{"formula": "orthorhombic HfVTc", "sg": "Imma", "xc": "PBEsol+DMFT at 600 K with a fixed double counting", "minimum of the magnetic-ion character at the VBM and at the CBM (DMFT, 0 if gapless or if the gap is set by a wide band) [%]": 0.00, "electronic heat capacity coefficient by DMFT [mJ/(mol K²)]": 4.71}
{"formula": "orthorhombic EuNi5P3", "sg": "Cmcm", "xc": "DFT-r2SCAN", "convex hull distance ΔE_hull [meV per atom]": 0.0, "cohesive energy Ec [eV atom⁻¹]": 4.77, "density of states at the Fermi level [per eV per atom]": 0.54, "γ_bare [mJ/(mol K²)]": 11.43, "ρ [g/cc]": 7.55}
{"formula": "monoclinic Y3Rh7Si4", "sg": "C2/m", "xc": "DFT-r2SCAN", "convex hull distance ΔE_hull [meV per atom]": 39, "cohesive energy Ec [eV atom⁻¹]": 6.01, "density of states at the Fermi level [per eV per atom]": 0.36, "γ_bare [mJ/(mol K²)]": 12.0, "ρ [g/cc]": 8.09}
{"formula": "orthorhombic MgZnZrO4", "sg": "Imma", "xc": "DFT-r2SCAN", "isochoric heat capacity CV at T = 50 K [J/(mol K)]": 16.1, "isochoric heat capacity CV at T = 100 K [J/(mol K)]": 48.3, "isochoric heat capacity CV at T = 200 K [J/(mol K)]": 105.0, "isochoric heat capacity CV at T = 298 K [J/(mol K)]": 135.1, "isochoric heat capacity CV at T = 600 K [J/(mol K)]": 163.1, "isochoric heat capacity CV at T = 1000 K [J/(mol K)]": 170.1}
{"formula": "hexagonal NiNbP2", "sg": "P6_3/mmc", "xc": "PBEsol+DMFT", "γel [mJ/(mol K²)]": 4.184}
{"formula": "monoclinic Lu2IrGe2", "sg": "C2/m", "xc": "r²SCAN, quasi-harmonic to first order, at constant pressure, with the electrons' part, if any", "constant-pressure heat capacity Cp at 300 K computed with the r2SCAN functional [J/(mol K)]": 123.0}
{"formula": "tetragonal MnCu4S5", "sg": "I-4", "case": "under biaxial strain of -2% in the (001) plane", "xc": "PBEsol+DMFT", "γel [mJ/(mol K²)]": 22.08}
{"formula": "tetragonal Rh4Ga3Ge", "sg": "P4/mmm", "xc": "DFT-r2SCAN", "convex hull distance ΔE_hull [meV per atom]": 77, "cohesive energy Ec [eV atom⁻¹]": 4.88, "density of states at the Fermi level [per eV per atom]": 0.35, "γ_bare [mJ/(mol K²)]": 6.56, "ρ [g/cc]": 10.5}
{"formula": "cubic Li2RhIn", "sg": "F-43m", "case": "lattice parameters set to Li2AgIn values", "xc": "PBEsol+DMFT", "γel [mJ/(mol K²)]": 4.008}
{"formula": "rhombohedral Sc2BiAs", "sg": "R-3m", "xc": "DFT-r2SCAN", "convex hull distance ΔE_hull [meV per atom]": 31, "cohesive energy Ec [eV atom⁻¹]": 4.49, "density of states at the Fermi level [per eV per atom]": 0.18, "γ_bare [mJ/(mol K²)]": 1.76, "ρ [g/cc]": 6.57, "formation enthalpy with spin-orbit coupling [eV atom⁻¹]": -1.186}
{"formula": "trigonal KLiHfF6", "sg": "P-31c", "xc": "DFT-r2SCAN", "vibrational contribution to the entropy at 50 K [J/(mol K)]": 33.3, "vibrational contribution to the entropy at 100 K [J/(mol K)]": 88.2, "vibrational contribution to the entropy at 200 K [J/(mol K)]": 183.6, "vibrational contribution to the entropy at 298 K [J/(mol K)]": 254.7, "vibrational contribution to the entropy at 600 K [J/(mol K)]": 398.7, "vibrational contribution to the entropy at 1000 K [J/(mol K)]": 510.3}
{"formula": "Zr3CrAl2C2", "sg": "P3m1", "case": "on the lattice of Ta3CrAl2C2", "xc": "PBEsol+DMFT", "γel [mJ/(mol K²)]": 6.176}
{"formula": "Sc3MnC4", "sg": "Immm", "xc": "DFT-r2SCAN", "convex hull distance ΔE_hull [meV per atom]": 0.0, "cohesive energy Ec [eV atom⁻¹]": 6.27, "density of states at the Fermi level [per eV per atom]": 0.25, "γ_bare [mJ/(mol K²)]": 4.64, "ρ [g/cc]": 4.33}
{"formula": "rhombohedral V2S3", "sg": "R-3c", "xc": "PBEsol+DMFT", "γel [mJ/(mol K²)]": 6.875}
{"formula": "tetragonal SmAu2Si2", "sg": "I4/mmm", "xc": "DFT-r2SCAN", "remark": "4f levels left out", "convex hull distance ΔE_hull [meV per atom]": 0.0, "density of states at the Fermi level [per eV per atom]": 0.24, "γ_bare [mJ/(mol K²)]": 2.75, "ρ [g/cc]": 10.67, "formation enthalpy with spin-orbit coupling [eV atom⁻¹]": -0.644}
{"formula": "monoclinic TiMo3", "sg": "P2_1/m", "xc": "DFT-r2SCAN", "convex hull distance ΔE_hull [meV per atom]": 4, "cohesive energy Ec [eV atom⁻¹]": 5.53, "density of states at the Fermi level [per eV per atom]": 0.58, "γ_bare [mJ/(mol K²)]": 5.44, "ρ [g/cc]": 8.92}
{"formula": "cubic Sc2PdAl", "sg": "Fm-3m", "xc": "DFT-r2SCAN", "convex hull distance ΔE_hull [meV per atom]": 69, "cohesive energy Ec [eV atom⁻¹]": 4.58, "density of states at the Fermi level [per eV per atom]": 0.57, "γ_bare [mJ/(mol K²)]": 5.40, "ρ [g/cc]": 4.92}
{"formula": "trigonal Ti6Y2N", "sg": "P-3m1", "case": "under 4.5 GPa pressure", "xc": "PBEsol+DMFT", "γel [mJ/(mol K²)]": 21.483}
{"formula": "cotunnite-type PbF2", "xc": "PET-OMAD-S (machine-learned potential)", "lowest Γ-point phonon frequency excluding acoustic modes (imaginary reported as negative) [cm-1]": 22.74, "isotropically averaged linear thermal expansion coefficient (TEC) at 300 K [ppm/K]": 24.86, "Grüneisen parameter at 300 K": 1.404, "Cp (300 K) [J/(mol K)]": 72.93, "S(298.15 K) [J/(mol K)]": 112.68, "measured": "heat capacity 72.3 J/(mol K) (orthorhombic), standard entropy 110.5 J/(mol K) (orthorhombic); PbF2 (cubic, Fm-3m): linear thermal expansion coefficient 29 10⁻⁶/K (single crystal); PbF2 (fluorite, Fm-3m): Grüneisen parameter 2.08 (thermal expansion data)"}
{"formula": "hexagonal Ti2Ge", "sg": "P-62m", "xc": "r²SCAN+rVV10, harmonic, at constant volume", "harmonic heat capacity CV at 298 K (r2SCAN) [J/(mol K)]": 67.5}
{"formula": "TiCo4Ni4", "sg": "I4/mmm", "xc": "PBEsol+DMFT", "γel [mJ/(mol K²)]": 113.49}
{"formula": "tetragonal LaInGe2", "sg": "P4/mmm", "xc": "DFT-r2SCAN", "convex hull distance ΔE_hull [meV per atom]": 107, "cohesive energy Ec [eV atom⁻¹]": 4.00, "density of states at the Fermi level [per eV per atom]": 0.44, "γ_bare [mJ/(mol K²)]": 4.20, "ρ [g/cc]": 7.04}
{"formula": "6H-GaP", "xc": "harmonic phonons in HSE06 (as a correction to r²SCAN's)", "HSE06 ratio of the top to the bottom of the first phonon gap (1 if gapless)": 1.38, "E_ZPE from HSE06 phonons [meV per atom]": 46.9, "phonon entropy at 298 K calculated with the HSE06 hybrid functional [J/(mol K)]": 51.4, "isochoric phonon heat capacity at 298 K (harmonic, HSE06 hybrid functional) [J/(mol K)]": 43.2, "measured": "GaP (F-43m): standard entropy 12.5 cal/(mol K) (298 K), heat capacity 43.8 J/(mol K) (298 K)"}
{"formula": "triclinic Cu2NiPSe4", "sg": "P1", "xc": "DFT-r2SCAN", "convex hull distance ΔE_hull [meV per atom]": 107, "cohesive energy Ec [eV atom⁻¹]": 3.40, "density of states at the Fermi level [per eV per atom]": 0.12, "γ_bare [mJ/(mol K²)]": 2.32, "ρ [g/cc]": 5.46}